HfCrP(013) in No. 62 by r2SCAN meta-GGA -> surface energy 2.04 J/m²
amorphous Hf₃₁.₅Sr₂.₇O₆₅.₈ by r²SCAN+rVV10 (remark: a learned potential made the glass) -> density 8.962 g/cm³, Young's modulus 140.699 GPa, mean coordination of the cations 6.405, mean bond length 2.150 Å, formation energy -3.711 eV/atom
NaTmS2 in R-3m, holes by r²SCAN+SOC -> highest power factor over relaxation time (300 K) 12 ×10¹⁰ W/(m K² s), highest power factor over relaxation time (600 K) 35 ×10¹⁰ W/(m K² s), highest power factor over relaxation time (900 K) 56 ×10¹⁰ W/(m K² s)
La₄InBiN in No. 63 by r²SCAN+rVV10 -> net spin moment (with spin-orbit coupling) 0.48 μB per formula unit
BaSO₄ in No. 141 by r2SCAN meta-GGA -> electron density of states mass 1.9 m_e, effective density of conduction states at 300 K 6.4e+19 per cm³, distance to the next conduction band 0.00 eV, hole mass 2.7 m_e, hole density of states mass 3.6 m_e, effective density of valence states at 300 K 1.7e+20 per cm³
Cu2CdSiSe4 in Pmn21 by r2SCAN meta-GGA -> electronic permittivity by r2SCAN 8.13
ZrNbB₂ in No. 38 by r2SCAN meta-GGA -> mean interband ε2 from 800 to 2500 nm 17
YLu₂Au₃ in No. 123 by rev-vdW-DF2 -> reflectance at 589 nm 49.57 %, refractive index at 589 nm 1.496, refractive index at 193 nm 1.723, extinction coefficient at 193 nm 2.053
La₄PdSn in No. 11 by r2SCAN meta-GGA -> plasma frequency 1.90 eV, rms Fermi velocity 2.06 ×10⁵ m/s, resistivity times mean free path 30.0 ×10⁻¹⁶ Ω m², lowest plasma frequency 1.79 eV, highest plasma frequency 2.11 eV, resistivity times mean free path along best axis 25.3 ×10⁻¹⁶ Ω m²
TaCoNi₂ in No. 63 by r2SCAN meta-GGA -> density 12.42 g/cm³, energy above competing phases 4 meV/atom, cohesive energy 5.76 eV/atom, states at Fermi level 0.42 per eV per atom
Mg₂SnGeN₄ in No. 31, conduction electrons by HSE06+SOC -> Seebeck coefficient at 300 K (doping 1e+18 per cm³) -298 μV/K, Seebeck coefficient at 300 K (doping 1e+19 per cm³) -124 μV/K, Seebeck coefficient at 300 K (doping 1e+20 per cm³) -33 μV/K
NbFeNi₂ in No. 139 by r2SCAN meta-GGA -> magnetisation 0.52 T, spin polarisation at Fermi level -45 %